MgPt3Ga3 (Ia-3d); r²SCAN; ΔH_f -0.73 eV per atom
silicon monoselenide (Cmc21, no. 36); HSE06 + SOC; thermopower S (undoped, a direction, 600 K) -694 uV/K; thermopower S (undoped, a direction, 900 K) -459 uV/K; intrinsic S_bb(600 K) 676 uV/K; intrinsic S_bb(900 K) 522 uV/K; undoped c-axis Seebeck coefficient at 600 K -324 uV/K; undoped c-axis Seebeck coefficient at 900 K -225 uV/K